DFT results

tetragonal Y3PdMg2 (space group No. 123) was studied in DFT-r2SCAN, where its unit-cell volume (Z = 1) equals 152.2 Å³.
Within PBE+D4, trigonal In4TeSe2S (space group No. 156) is found to have a cell volume V of 241.8 Å³ and a number of atoms in the cell of 8.
Within r2SCAN+rVV10, stannite-type Cu2ZnSiTe4 is found to have a cell volume (16 atoms) of 418.9 Å³.
monoclinic Mg2La2Cu2Si3Ge (space group No. 5) was studied in DFT-HSE06, where its unit-cell volume (20 atoms) equals 388.3 Å³.
Within DFT-HSE06, monoclinic SrCa5Pt3Li3 (space group No. 8) is found to have a cell volume V of 694.1 Å³, a number of atoms in the cell of 24 and a volume per atom of 28.92 Å³.
CdMgSTe (space group P3m1) was studied in DFT-PBEsol, where its volume of the conventional unit cell equals 228.3 Å³ and its number of atoms in the cell equals 8.
tetragonal InVO4 (space group No. 141) was studied in DFT-PBEsol, where its unit cell volume (24 atoms) equals 292.8 Å³.
trigonal Cs3BrI2 (space group No. 164) was studied in SevenNet-l3i5 (machine-learned potential), where its volume of the conventional unit cell (Z = 1) equals 343.1 Å³.
BaAl4 (space group I4/mmm) was studied in DFT-PBE, where its cell volume V (Z = 2) equals 237.6 Å³.
Within DFT-PBE, orthorhombic Cs2Hg3Se4 (space group No. 72) is found to have a unit cell volume of 1251 Å³ and a number of atoms in the cell of 36.
Ir3Al (space group Pm-3m) was studied in DFT-r2SCAN, where its cell volume equals 56.51 Å³ and its number of formula units Z equals 1.
half-Heusler LiAlSi was studied in DFT-PBE, where its unit-cell volume (Z = 4) equals 209.2 Å³ and its volume per atom equals 17.43 Å³.
Within r2SCAN+rVV10, orthorhombic LaInO3 is found to have a unit cell volume of 278.8 Å³ and a number of formula units Z of 4.
Within DFT-PBEsol, SrCaSbI (space group Pmmm) is found to have a volume of the unit cell (Z = 1) of 137.7 Å³.
Within DFT-PBEsol, monoclinic BaYGaTaN3 (space group No. 11) is found to have a volume of the unit cell (28 atoms) of 485.8 Å³.
Within DFT-PBE, cubic CaTiO3 (space group Pm-3m) is found to have a unit cell volume (5 atoms) of 58.67 Å³ and a volume per atom of 11.73 Å³.
tetragonal BaPbSnF6 (space group No. 129) was studied in r2SCAN+U, where its cell volume equals 312.3 Å³ and its number of atoms in the cell equals 18.
Within DFT (LDA), cubic IrCoZnGa (space group No. 216) is found to have a unit-cell volume of 196.3 Å³ and a number of formula units Z of 4.
trigonal WReS3Te (space group No. 156) was studied in r2SCAN+D3(BJ)-ATM, where its volume of the conventional unit cell (6 atoms) equals 116.9 Å³.
AgAu5In2 (space group I4/mmm) was studied in SevenNet-0 (machine-learned potential), where its unit cell volume equals 304.2 Å³ and its number of formula units Z equals 2.
tetragonal Mg19GeSe6S14 (space group No. 87) was studied in r2SCAN+rVV10, where its unit cell volume (Z = 2) equals 1475 Å³.
triclinic La3MoO6 (space group No. 2) was studied in DFT-r2SCAN, where its unit cell volume (20 atoms) equals 337.2 Å³.
D019 Mg3Cd was studied in BEEF-vdW, where its volume of the conventional unit cell equals 178.9 Å³ and its number of formula units Z equals 2.
monoclinic CsC2O2 (space group No. 12) was studied in r2SCAN+rVV10, where its unit cell volume (Z = 4) equals 355.0 Å³.